First-principles data

Os2TiGe (Fm-3m)
functional: r2SCAN meta-GGA
volume of the conventional unit cell (Z = 4): 225.3 Å³

Ca$_3$YSi$_4$ (Pmm2, No. 25)
functional: r2SCAN meta-GGA
volume of the conventional unit cell (8 atoms): 184.5 Å³
volume per atom: 23.06 Å³